First-principles data

Q: What does DFT-LDA give for orthorhombic FeCo2Ni5 (Cmmm) (remark: another spin order may be lower)?
A: The net moment per formula unit is 8.93 μB.

Task: estimate the r2SCAN+U result for monoclinic DyNiPtO4 (P2) (remark: 4f moments left out).
Answer: magnetic moment 3.00 μB per formula unit

Q: What does SCAN give for orthorhombic KV4O10 (Cmcm)?
A: The magnetic moment is 1.00 μB per formula unit.

Q: What does HSE06 hybrid DFT give for orthorhombic Li4NiN2 (Immm) (remark: not the ground state)?
A: The magnetic moment per formula unit is 2.00 μB.

Q: What does r2SCAN meta-GGA give for monoclinic Li2PbPuS4 (P2/m)?
A: The total spin moment is 0.00 μB per formula unit.

Task: estimate the DFT (PBE) result for orthorhombic AlTaO4 (Cmmm).
Answer: total spin moment 0.00 μB/formula unit

Task: estimate the r2SCAN meta-GGA result for monoclinic MnFeSi5 (P2_1/m).
Answer: net magnetic moment 0.00 μB per formula unit

Task: estimate the DFT (PBEsol) result for tetragonal Co2Pd2Mn (I4mm) (remark: another spin order may be lower).
Answer: total magnetic moment 7.44 μB/formula unit

Q: What does r2SCAN meta-GGA give for orthorhombic KNbSe3 (Cmc2_1)?
A: The total spin moment is 0.00 μB/formula unit.

Task: estimate the r2SCAN meta-GGA result for hexagonal TbIrIn (P-62m) (remark: 4f moments left out).
Answer: magnetic moment 0.00 μB per formula unit

Q: What does r2SCAN+rVV10 give for tetragonal Na2Ti2Sb2O (I4/mmm)?
A: The magnetic moment per formula unit is 0.00 μB.

Q: What does r2SCAN+rVV10 give for orthorhombic FrAsS3 (Immm)?
A: The net magnetic moment is 0.00 μB per formula unit.

Q: What does r2SCAN meta-GGA give for hexagonal Sc3IrGa3Ge2 (P-62m)?
A: The net magnetic moment per formula unit is 0.00 μB.

Q: What does r2SCAN+rVV10 give for monoclinic NiCu2GeP4 (P2_1/c)?
A: The magnetic moment is 0.00 μB per formula unit.

Q: What does r2SCAN+U+rVV10 give for trigonal PbCuO2 (P-3m1)?
A: The magnetic moment is 0.00 μB per formula unit.

Task: estimate the r2SCAN meta-GGA result for orthorhombic Cd2CoO4 (Fddd).
Answer: net magnetic moment per formula unit 0.00 μB

Task: estimate the r2SCAN meta-GGA result for tetragonal CrMn2ZnN (P4/mmm).
Answer: net moment per formula unit 0.00 μB

Q: What does r2SCAN meta-GGA give for monoclinic Ba(SCN)2 (C2/c)?
A: The magnetic moment per formula unit is 0.00 μB.

Q: What does r2SCAN meta-GGA give for orthorhombic Zn2ZrO4 (Pca2_1)?
A: The net magnetic moment is 0.00 μB/formula unit.

Task: estimate the HSE06 hybrid DFT result for rhombohedral CaGeO3 (R-3).
Answer: total spin moment per formula unit 0.00 μB

Q: What does DFT-LDA give for tetragonal Cr5B3 (I4/mcm)?
A: The total spin moment is 0.00 μB/formula unit.

Q: What does r2SCAN meta-GGA give for ScVAu4 (P4/mmm)?
A: The magnetic moment is 0.00 μB/formula unit.

Q: What does r2SCAN meta-GGA give for monoclinic GaAl2P3 (Cc)?
A: The total magnetic moment is 0.00 μB/formula unit.

Q: What does r2SCAN meta-GGA give for ScMgHf2 (P4mm)?
A: The total magnetic moment is 0.00 μB/formula unit.